First-principles data

[r2SCAN] c-BN: magnetic moment per formula unit = 0.00 μB
[r2SCAN] MnPtCu₁₄ (space group Amm2, no. 38): total moment μ_tot = 0.00 μB per formula unit
[HSE06] NiPtBr₆ (space group R3̄, no. 148) (remark: not the ground state): magnetic moment = 2.0 μB/formula unit
[r2SCAN] TiCo₆Zn₅ (space group P2/m, no. 10): magnetic moment = 0.00 μB/formula unit
[r2SCAN] AgAuCrO₄ (space group Pnma, no. 62): total magnetic moment = 0.00 μB per formula unit
[r2SCAN] Zr8Al4C7S5 (space group P3m1): total magnetic moment = 0.00 μB/formula unit
[r2SCAN] Ni₂CdIn (space group Fm3̄m, no. 225): net moment per formula unit = 0.00 μB
[r2SCAN] Sr₂SF₂ (space group P3̄m1, no. 164): magnetic moment = 0.00 μB/formula unit
[HSE06] MgSi₁₀C₁₀ (space group P3m1, no. 156): total spin moment per formula unit = 0.00 μB
[r2SCAN] ScV₄Cu₃O₁₂ (space group C2/m, no. 12) (remark: another spin order may be lower): total magnetic moment = 0.98 μB/formula unit
[r2SCAN] MnRuSn (space group Cmcm, no. 63): magnetic moment = 0.00 μB per formula unit
[HSE06+D3] Ba(AsF₆)₂ (space group P4̄m2, no. 115): magnetic moment = 0.00 μB per formula unit